| compound | space group | case | theory | remark | result |
|---|---|---|---|---|---|
| Ca2MnPd9 | P4/mmm | neutral H interstitial, 24-atom cell | r2SCAN | - | density of states within about 0.4 eV of the Fermi energy 0.653 states/eV per atom; spin polarization P close to the Fermi level -9.86 %; total spin moment m_s of the cell 10.12 μB; largest atomic spin magnetic moment 4.271 μB |
| In2GaAuO6 | P-1 | - | PBEsol | - | average volume per atom 11.6 Å³/atom |
| rhombohedral FrLuSe2 | R-3m, no. 166 | - | r2SCAN | without LO-TO splitting | highest phonon wavenumber at q = 0 (without LO–TO splitting) 169 cm⁻¹ |
| monoclinic Tl2Cu3CrF12 | C2/m, no. 12 | - | r2SCAN+U | - | ΔE_f -2.14 eV/atom |
| monoclinic ordered YAgSe0.5S1.5 | Cm, no. 8 | - | r2SCAN | - | elastic stiffness C11 126 GPa; elastic stiffness C12 35.3 GPa; elastic stiffness C13 50.7 GPa; elastic stiffness C22 127 GPa; elastic stiffness C23 46.5 GPa; elastic stiffness C33 95.7 GPa |
| monoclinic Ca2ScTaN4 | P2/m, no. 10 | - | r2SCAN | - | distance to the convex hull 24 meV atom⁻¹; cohesion energy 6.04 eV/atom; theoretical density 6.04 g/cm³; heat of formation with spin-orbit effects included -1.629 eV/atom |
| tetragonal CaCo2Si2 | I4/mmm, no. 139 | - | r2SCAN | - | mean linear thermal expansivity at 100 K 4.7 ppm/K; mean linear thermal expansivity at 200 K 8.6 ppm/K; mean linear thermal expansivity at 300 K 9.9 ppm/K; mean linear thermal expansivity at 400 K 10.5 ppm/K; mean linear thermal expansivity at 500 K 10.8 ppm/K; mean linear thermal expansivity at 700 K 11.1 ppm/K |
| monoclinic CuGaTeS | Cc, no. 9 | - | r2SCAN | - | effective mass of holes at 16° to the bc-plane normal 0.24 m0; b-axis hole mass m_h,b 0.77 m0; hole band mass in a direction inclined at 16° to [001] 1.5 m0 |
| tetragonal Ba3Ru2O7 | I4/mmm, no. 139 | - | r2SCAN | - | ruthenium site moment 1.14 μB |
| tetragonal Ti2Rh | I4/mmm, no. 139 | under uniaxial strain of -3% in the [001] direction, other dimensions fixed | PET-MAD-S 1.6 (machine-learned potential) | - | lowest optical-branch frequency at the BZ center (negative for an imaginary mode) 197.9 cm⁻¹ |
| LiFe2Cl6 | C2 | - | r2SCAN+U+rVV10 | - | distance to the convex hull 74 meV atom⁻¹; theoretical density 2.59 g/cm³ |
| orthorhombic CuScSnS4 | Imma, no. 74 | - | r2SCAN | - | elastic stiffness C11 129 GPa; elastic stiffness C12 41.0 GPa; elastic stiffness C13 58.7 GPa; elastic stiffness C22 145 GPa; elastic stiffness C23 65.6 GPa; elastic stiffness C33 114 GPa |
| monoclinic SnH2F2 | P21, no. 4 | - | r2SCAN+rVV10 | - | average volume per atom 14.2 Å³/atom |
| rhombohedral MgPd2In4 | R-3m, no. 166 | - | r2SCAN | - | CIE 1976 lightness 87; color coordinate a* 6; CIELAB b* 3; CIELAB chroma 7 |
| NaNpBr5 | C2/c | - | r2SCAN+rVV10 shifted to the HSE06 gap | - | direct-transition absorption onset at α = 1 × 10⁴ cm⁻¹ 3.18 eV; calculated blueshift of the absorption onset from the bandgap 0.41 eV; direct-transition absorption onset at α = 10 × 10⁴ cm⁻¹ 3.57 eV; α_direct at λ = 589 nm 0.00 per μm; ideal PCE at 0.5 μm absorber thickness (direct transitions only) 2.9 % |
| triclinic Mn3O2F4 | P-1, no. 2 | - | r2SCAN+U | - | Curie point 149 K; magnetic transition temperature (MFA) 335 K; paramagnetic Curie–Weiss temperature 322 K; magnon bandwidth 78 meV; spin-wave stiffness constant D 21 meV Å²; magnetic exchange stiffness (A_ex) 1.0 pJ/m |
| rhombohedral Al6N5As | R3, no. 146 | - | SevenNet-l3i5 (machine-learned potential) | - | lowest optical-branch frequency at the BZ center (negative for an imaginary mode) 157.3 cm⁻¹ |
| monoclinic Ta6S | C2/c, no. 15 | - | r2SCAN | - | elastic stiffness C46 -14.9 GPa |
| monoclinic La4SiSe2S | P2/m, no. 10 | - | r2SCAN+rVV10 | - | ΔE_f -2.00 eV/atom |
| monoclinic Cu2SnI4 | C2/m, no. 12 | - | r2SCAN+rVV10 | - | distance to the convex hull 59 meV atom⁻¹; cohesion energy 2.78 eV/atom; theoretical density 5.34 g/cm³; heat of formation with spin-orbit effects included -0.259 eV/atom |
| monoclinic La2ScHfP4 | P2/m, no. 10 | - | r2SCAN | - | Hf quadrupolar coupling magnitude 224 MHz; maximum hafnium nuclear quadrupole resonance (NQR) frequency 44.0 MHz |
| tetragonal AlGaAs2(100) [zincblende (110)] deposited on orthorhombic Ba2ZnAs2(010) | - | - | r2SCAN+rVV10 with HSE06 band edges | - | valence-band edge of the film above that of the substrate -0.76 eV; conduction-band edge of the film above that of the substrate -0.13 eV |
| non-crystalline Zr0.34La0.31Mg0.24Hf0.11O1.332N0.182 | - | - | r2SCAN+rVV10 | a learned potential made the glass; this method failed its lab check; its conductivities tend to be low | Allen–Feldman thermal conductivity κ_AF at T = 600 K 0.936 W m-1 K-1 |
| hexagonal ScRhZn | P-62m, no. 189 | - | r2SCAN | - | optical absorption per unit volume of a small spherical particle in water between 400 and 700 nm 15 μm²/μm³; optical absorption per unit volume of a small spherical particle in water between 700 and 1350 nm 5.3 μm²/μm³ |
| rhombohedral perovskite LaNiO3 | - | - | SOGGA | - | density of states within about 0.4 eV of the Fermi energy 0.398 states/eV per atom; spin polarization P close to the Fermi level -10.86 %; largest atomic spin magnetic moment 0.188 μB |
| HfZrIr2 | Cmcm | - | r2SCAN | - | interband imaginary permittivity ε″ at 0.5 eV 32; interband imaginary permittivity ε″ at 0.75 eV 26; interband imaginary permittivity ε″ at 1 eV 34; interband imaginary permittivity ε″ at 1.25 eV 31; interband imaginary permittivity ε″ at 1.5 eV 25; interband imaginary permittivity ε″ at 2 eV 21 |
| monoclinic ordered In0.125Al0.875N | Cm, no. 8 | Ni_In, Δμ from equilibrium with the host's decomposition products | r2SCAN with HSE06 band edges | - | E_f(q = +3, E_F = E_VBM) 1.25 eV; E_f(q = +2, E_F = E_VBM) 0.97 eV; E_f(q = +1, E_F = E_VBM) 1.08 eV; E_f(q = 0, E_F = E_VBM) 1.78 eV; E_f(q = -1, E_F = E_VBM) 4.51 eV; E_f(q = -2, E_F = E_VBM) 9.12 eV |
| orthorhombic YGa | Cmcm, no. 63 | - | HSE06 | - | magnetization M 0.09 μB per atom |
| MgIr4Zn8 | I4/mmm | - | r2SCAN | metallic, and in good metals electrons carry most of the heat | Pugh ratio (K/G) 2.43; longitudinal sound velocity 4.41 km/s; transverse elastic wave velocity v_t 2.27 km/s; v_m 2.55 km/s; Debye temperature T_D 304 K; κ_min 0.80 W m-1 K-1 |
| Mn3Po2Te | Pmmn | - | r2SCAN+rVV10 | - | compression modulus 19 GPa |
| amorphous Si86Sr9Al5 oxide | - | - | r2SCAN | a learned potential made the glass | formation energy -2.946 eV/atom |
| SrW0.9Mo0.1O4 | I41/a | random alloy | r2SCAN | - | ΔE_f -2.88 eV/atom |